Task: estimate the r²SCAN+rVV10 with HSE06 band edges result for P6_3/mmc Ti2InN(0001) on a P-42_1m BaTe3(100) substrate (remark: this method failed a lab check: a barrier's change between two metals on one substrate).
Answer: ΦBn 1.07 eV and ΦBp 0.31 eV

Task: estimate the r²SCAN with hybrid band edges result for amorphous Hf0.6Nb0.4O2.2 on SiGe3 (remark: a learned potential made the glass; this method failed its lab check).
Answer: electron barrier height 1.458 eV and hole barrier height 3.238 eV

Task: estimate the r²SCAN with HSE06 band edges result for a film of In on GaP(110) (remark: this method failed a lab check: a barrier's change between two contacts on one III–V crystal; this method failed a lab check: a barrier's change between two nitrides or other such compounds on Si or Ge).
Answer: ΦBn 1.59 eV and ΦBp 0.64 eV
Measurements on In on GaP find a Schottky barrier for holes of 1.04 eV ((110) face, laterally homogeneous, image-force corrected, I/V).

Q: What does r²SCAN+rVV10 with HSE06 band edges give for Cmcm Nb2B3(010) on Pmn21 Cu2HgSiS4(110) (remark: this method failed a lab check: a barrier's change between two metals on one substrate)?
A: The ΦBn is 0.299 eV and the ΦBp is 1.34 eV.

Task: estimate the r²SCAN with HSE06 band edges result for a film of ErSb on BP(001) (remark: this method failed a lab check: a barrier's change between two contacts on one III–V crystal; this method failed a lab check: a barrier's change between two nitrides or other such compounds on Si or Ge; 4f levels left out).
Answer: ΦBn 1.10 eV and ΦBp 0.846 eV

Task: estimate the r²SCAN+rVV10 with HSE06 band edges result for Fm-3m Ir2P(111) on a Fm-3m SrTe(100) substrate (remark: this method failed a lab check: a barrier's change between two metals on one substrate).
Answer: ΦBn 0.95 eV and ΦBp 1.24 eV

Q: What does r²SCAN+rVV10 with HSE06 band edges give for SrO(001) (rock salt structure) covered by Ir(111)?
A: The ΦBn is 2.94 eV.

Task: estimate the r²SCAN+rVV10 with HSE06 band edges result for P-6m2 MoP(10-11) on P41212 SiO2(101) (remark: this method failed a lab check: a barrier's change between two metals on one substrate).
Answer: ΦBn 3.62 eV and ΦBp 3.93 eV

Task: estimate the r²SCAN with HSE06 band edges result for NiSi2 on Si(111), with segregated P (remark: this method failed its lab check).
Answer: ΦBn 0.15 eV and ΦBp 0.97 eV

Q: What does r²SCAN+rVV10 with HSE06 band edges give for P6/mmm YSi2(10-11) on an I4_1/a AgTcO4(001) substrate (remark: this method failed a lab check: a barrier's change between two metals on one substrate)?
A: The ΦBn is 0.203 eV and the ΦBp is 2.31 eV.

Task: estimate the r²SCAN with HSE06 band edges result for a film of V3Pd on AlGaN2(0001) (remark: this method failed its lab check).
Answer: ΦBn 0.80 eV and ΦBp 3.38 eV

Task: estimate the r²SCAN with HSE06 band edges result for a film of WB2 on 6H-SiC(0001) (remark: this method failed its lab check).
Answer: ΦBn 0.94 eV and ΦBp 1.96 eV

Task: estimate the r²SCAN+rVV10 with HSE06 band edges result for monolayer MoTe2 on Bi(01-12) (remark: this method failed a lab check: a barrier's change between two contacts, against spectra).
Answer: ΦBn 0.489 eV and ΦBp 0.887 eV

Task: estimate the r²SCAN+rVV10 with HSE06 band edges result for P-3m1 ZrTe2(0001) on a C2/m MnPS3(001) substrate (remark: this method failed a lab check: a barrier's change between two metals on one substrate).
Answer: ΦBn 1.19 eV and ΦBp 1.80 eV

Task: estimate the r²SCAN result for the PdGe(001)/Ge(111) contact (remark: an idealized interface; this method failed its lab check).
Answer: n-type Schottky barrier ΦBn 0.23 eV and hole barrier height 0.12 eV

Q: What does r²SCAN with HSE06 band edges give for a film of ScPt on 3C-SiC(110) (remark: this method failed its lab check)?
A: The ΦBn is 0.97 eV and the ΦBp is 1.25 eV.